Simulation summary

| compound | symmetry | method | remark | result |
|---|---|---|---|---|
| HgBr2 | R-3m | PET-OMAD-S+D3(BJ) (machine-learned potential) | - | volume of the unit cell (hexagonal axes, Z = 3) 245.9 Å³ |
| CH2P4 | P1 | r2SCAN+D3(BJ) | - | volume of the unit cell 133.7 Å³; number of formula units Z 1; volume per atom 19.09 Å³ |
| GeTc | Pm-3m | r2SCAN | - | volume of the unit cell (Z = 1) 28.04 Å³; volume per atom 14.02 Å³ |
| Sc2Fe2GeSiB | Cm | r2SCAN | - | volume of the unit cell 203.1 Å³; number of formula units Z 2; volume per atom 14.51 Å³ |
| Ge2O6TiZr | P4mm | LDA | - | volume of the unit cell 125.9 Å³; number of formula units Z 1 |
| FNa2O3Sb | I4mm | AM05 | - | volume of the unit cell (14 atoms) 186.3 Å³ |
| AgHgPSe4 | Pc | r2SCAN | - | volume of the unit cell 356.7 Å³; number of formula units Z 2 |
| Hf6RuSb2 | P-62m | r2SCAN | - | volume of the unit cell 188.8 Å³; number of atoms in the cell 9; volume per atom 20.98 Å³ |
| HfO5Te | Cc | r2SCAN+rVV10 | - | volume of the unit cell (28 atoms) 327.3 Å³ |
| C3N6ScY | Cm | r2SCAN | - | volume of the unit cell 261.1 Å³; number of atoms in the cell 22 |
| CaVO2 | R-3m | LDA | not the ground state; doubtful | volume of the unit cell (hexagonal axes) 125.5 Å³; number of formula units Z 3 |
| MnPt5 | Cmmm | HSE06 | - | volume of the unit cell (Z = 2) 181.2 Å³ |
| Ge2Ir3Mn3Mo3Si | Imm2 | r2SCAN+rVV10 | doubtful | volume of the unit cell 329.0 Å³; number of atoms in the cell 24; volume per atom 13.71 Å³ |
| HfZrTaS6 | Cm | rVV10 | - | volume of the unit cell 392.2 Å³; number of atoms in the cell 18 |
| platinum manganese | Pmma | MACE-MPA-0 (machine-learned potential) | not the ground state | volume of the unit cell (4 atoms) 60.34 Å³; volume per atom 15.08 Å³ |
| AlAsInP | Pmm2 | PBEsol | - | volume of the unit cell 96.10 Å³; number of formula units Z 1 |
| Cl10Cu3K4 | I4/mmm | r2SCAN+U | - | volume of the unit cell (Z = 2) 810.2 Å³ |
| rhombohedral lanthanum aluminium oxide | - | HSE06 | - | volume of the unit cell (hexagonal axes) 324.8 Å³; number of atoms in the cell 30 |
| Bi3ScSn2 | P3m1 | r2SCAN+rVV10 | - | volume of the unit cell 2537 Å³; number of atoms in the cell 78; volume per atom 32.53 Å³ |
| LaIrSiP | P4/nmm | r2SCAN | - | volume of the unit cell 160.2 Å³; number of atoms in the cell 8; volume per atom 20.02 Å³ |
| Fe15Mn2Sm2 | R-3m | r2SCAN | - | volume of the unit cell (hexagonal axes) 809.4 Å³; number of atoms in the cell 57; volume per atom 14.20 Å³ |
| As2Bi2Hf3Zr | P3m1 | r2SCAN | - | volume of the unit cell 180.6 Å³; number of formula units Z 1 |
| In3Al2P5 | Imm2 | LDA | - | volume of the unit cell 455.6 Å³; number of atoms in the cell 20 |
| OsRuTi2 | Fm-3m | r2SCAN | - | volume of the unit cell 232.3 Å³; number of formula units Z 4 |
| Cu2Ga2O5 | R3m | PBEsol+U | - | volume of the unit cell (hexagonal axes) 292.2 Å³; number of atoms in the cell 27 |
| BrClFZr | P2_1/m | rev-vdW-DF2 | - | volume of the unit cell (8 atoms) 201.4 Å³; volume per atom 25.18 Å³ |
| NSc2TiZn | P4/mmm | r2SCAN | - | volume of the unit cell 78.48 Å³; number of atoms in the cell 5 |
| Ge2Mn4Sm | Pnnm | PBE | - | volume of the unit cell 216.7 Å³; number of formula units Z 2 |
| CsHgInSe2 | Cmme | LDA+SOC | - | volume of the unit cell 645.8 Å³; number of formula units Z 4 |
| Cd4Mg3Se2Te5 | R3m | HSE06 | - | volume of the unit cell (hexagonal axes, 42 atoms) 1370 Å³; volume per atom 32.63 Å³ |
| Gd3O7Tc | Cmcm | r2SCAN | - | volume of the unit cell (44 atoms) 577.3 Å³ |
| copper(II) sulphide | Fm-3m | BLYP | - | volume of the unit cell (Z = 4) 127.1 Å³ |